Calculated properties

ZnCu3Ca2P4 (space group P-4m2) / r2SCAN / nearest neighbours (Cu–P) 2.30 Å / nearest neighbours (Zn–P) 2.46 Å / nearest neighbours (Ca–Cu) 3.10 Å
Bi4Sr3 (space group Cmcm) / r²SCAN+rVV10 / nearest neighbours (Bi–Bi) 3.22 Å / nearest neighbours (Sr–Bi) 3.38 Å
In3Ti2Zr4N3 (space group C2/c) / r2SCAN / nearest neighbours (Ti–N) 2.13 Å / nearest neighbours (Zr–N) 2.24 Å / nearest neighbours (In–In) 3.05 Å
Y3InSe2 (space group Immm) / r²SCAN+rVV10 / nearest neighbours (Y–Se) 2.88 Å / nearest neighbours (Y–In) 2.96 Å
Y3CuZn (space group Cmcm) / r2SCAN / nearest neighbours (Y–Zn) 3.00 Å / nearest neighbours (Y–Cu) 3.01 Å
Al4GaIr3La2 (space group P-4m2) / r2SCAN / nearest neighbours (Ga–Al) 2.54 Å / nearest neighbours (Ir–Al) 2.54 Å / nearest neighbours (La–Ir) 3.25 Å
Hg2BF4 (space group Cm) / r²SCAN+rVV10 / nearest neighbours (B–F) 1.40 Å / nearest neighbours (Hg–Hg) 2.67 Å
Pt2MoGe2Si (space group Pmc21) / r2SCAN / nearest neighbours (Pt–Si) 2.38 Å / nearest neighbours (Pt–Ge) 2.49 Å / nearest neighbours (Mo–Ge) 2.57 Å
Ca4Cu2Au5 (space group P2/m) / r2SCAN / nearest neighbours (Cu–Cu) 2.34 Å / nearest neighbours (Cu–Au) 2.54 Å / nearest neighbours (Au–Au) 2.85 Å / nearest neighbours (Ca–Au) 3.04 Å / nearest neighbours (Ca–Cu) 3.04 Å
C12H16CdN2O8 (space group C2/m) / r²SCAN+rVV10 / nearest neighbours (H–O) 0.98 Å / nearest neighbours (H–C) 1.08 Å / nearest neighbours (C–O) 1.26 Å / nearest neighbours (N–C) 1.33 Å / nearest neighbours (C–C) 1.39 Å / nearest neighbours (N–Cd) 2.31 Å
PaCoAcO5 (space group C2/c) / r²SCAN+U / nearest neighbours (Co–O) 1.97 Å / nearest neighbours (Pa–O) 2.16 Å / nearest neighbours (Ac–O) 2.47 Å
Bi4Ag3O12 (space group Im-3) / r2SCAN / nearest neighbours (Ag–O) 2.04 Å / nearest neighbours (Bi–O) 2.23 Å
CuGd2NaS4 (space group Cmcm) / r2SCAN / nearest neighbours (Cu–S) 2.32 Å / nearest neighbours (Gd–S) 2.73 Å / nearest neighbours (Na–S) 2.97 Å
Ag2Ba6N (space group P21/c) / r2SCAN / nearest neighbours (Ba–N) 2.73 Å / nearest neighbours (Ba–Ag) 3.41 Å
FeNi4Pt7 (space group P-1) / r2SCAN / nearest neighbours (Ni–Pt) 2.60 Å / nearest neighbours (Pt–Pt) 2.61 Å / nearest neighbours (Fe–Pt) 2.63 Å
Al3Ga2Hf (space group P-4m2) / r2SCAN / nearest neighbours (Ga–Al) 2.52 Å / nearest neighbours (Hf–Ga) 2.82 Å
CrMnNa2Te4 (space group P2/m) / r²SCAN+rVV10 / nearest neighbours (Cr–Te) 2.76 Å / nearest neighbours (Mn–Te) 2.81 Å / nearest neighbours (Na–Te) 3.17 Å
C9H9ClO (space group Fdd2) / r²SCAN+rVV10 / nearest neighbours (C–H) 1.08 Å / nearest neighbours (C–O) 1.23 Å / nearest neighbours (C–C) 1.38 Å / nearest neighbours (C–Cl) 1.73 Å
Al2Pt8Zr (space group Immm) / r2SCAN / nearest neighbours (Pt–Al) 2.54 Å / nearest neighbours (Zr–Pt) 2.72 Å
YAg2F6 (space group C2/m) / r2SCAN / nearest neighbours (Ag–F) 2.20 Å / nearest neighbours (Y–F) 2.24 Å
Sr2Mn2O5 (space group P4/mmm) / r²SCAN+U / nearest neighbours (Mn–O) 1.82 Å / nearest neighbours (Sr–O) 2.70 Å
Al2Cu3Ca (space group Cmmm) / r2SCAN / nearest neighbours (Cu–Cu) 2.52 Å / nearest neighbours (Cu–Al) 2.55 Å / nearest neighbours (Ca–Cu) 2.99 Å
VRh2Au2 (space group I4/mmm) / r2SCAN / nearest neighbours (V–Rh) 2.57 Å / nearest neighbours (Au–Au) 2.80 Å
Ba2In4Sn3Ge (space group P-4m2) / r2SCAN / nearest neighbours (In–Sn) 2.86 Å / nearest neighbours (In–Ge) 2.91 Å / nearest neighbours (Ba–Sn) 3.71 Å
ZnSmPO (space group R-3m) / r2SCAN / nearest neighbours (Sm–O) 2.32 Å / nearest neighbours (Zn–P) 2.38 Å
HfCoRuIn (space group F-43m) / r2SCAN / nearest neighbours (Co–In) 2.74 Å / nearest neighbours (Hf–Co) 2.74 Å / nearest neighbours (Hf–Ru) 2.74 Å
ordered PtGa0.5Al1.5 (space group Pmc21) / r2SCAN / nearest neighbours (Pt–Al) 2.51 Å / nearest neighbours (Pt–Ga) 2.73 Å
Sn4RhNi3La2 (space group P-4m2) / r2SCAN / nearest neighbours (Ni–Sn) 2.53 Å / nearest neighbours (Rh–Sn) 2.62 Å / nearest neighbours (La–Sn) 3.37 Å
Ba5OS4 (space group I4) / r²SCAN+rVV10 / nearest neighbours (Ba–O) 2.55 Å / nearest neighbours (Ba–S) 3.10 Å
NdAu2Si2 (space group I4/mmm) / r2SCAN / nearest neighbours (Si–Si) 2.34 Å / nearest neighbours (Au–Si) 2.56 Å / nearest neighbours (Nd–Si) 3.26 Å
Rb2W3O12Te (space group P31c) / r2SCAN / nearest neighbours (W–O) 1.74 Å / nearest neighbours (Te–O) 1.89 Å / nearest neighbours (Rb–O) 2.91 Å
C3H11NO7P2Zn (space group P-1) / r²SCAN+rVV10 / nearest neighbours (H–O) 0.99 Å / nearest neighbours (N–H) 1.05 Å / nearest neighbours (H–C) 1.09 Å / nearest neighbours (P–O) 1.51 Å / nearest neighbours (Zn–O) 1.91 Å